{"formula": "La2MgRuC", "sg": "P4/mmm, #123", "xc": "r2SCAN meta-GGA", "occupation n_5d per La atom": 2.4, "La 5d-band center vs. E_F (occupied states) [eV]": -1.74, "occupation n_4f per La atom": 0.2, "La 4f-band center vs. E_F (occupied states) [eV]": -1.44, "occupation n_4d per Ru atom": 7.1, "Ru 4d-band center vs. E_F (occupied states) [eV]": -2.16}
{"formula": "beryllium oxide (BeO)", "sg": "P42/mnm, #136", "case": "biaxial ε_∥ = -1%, (001) plane", "xc": "Tersoff (force field)", "lowest zone-center optical phonon frequency (negative if imaginary) [1/cm]": 170.2}
{"formula": "Ag2MgTeSe4", "sg": "Imma", "xc": "r2SCAN meta-GGA", "ΔE_f [eV per atom]": -0.39}
{"formula": "L12 trinickel aluminide(311)", "case": "t_film = 6.4 Å", "xc": "HSEsol", "magnetic moment per atom [μ_B/atom]": 0.41}
{"formula": "AsSeCl", "sg": "P21/m, #11", "xc": "SevenNet-0+D3(BJ) (machine-learned potential)", "remark": "doubtful: it relaxed to a cell whose proportions differ from the given one's by over 8%", "lowest zone-center optical phonon frequency (negative if imaginary) [1/cm]": -62.91}
{"formula": "Ag20Ge10OS20", "sg": "P-1", "case": "(100) surface", "xc": "r2SCAN meta-GGA", "surface energy per unit area [J/m²]": 0.31}
{"formula": "MgAg2Cu", "sg": "I4/mmm, #139", "case": "biaxial ε_∥ = +2.4%, (110) plane", "xc": "vdW-DF3-opt1", "remark": "doubtful", "E(ε) − E(0) [meV/atom]": 7.417}
{"formula": "WSSe/PdS2 heterobilayer", "xc": "r2SCAN+rVV10 with HSE06 band edges", "remark": "this method failed a lab check: barrier for holes", "VBM of PdS2 relative to WSSe [eV]": -0.958}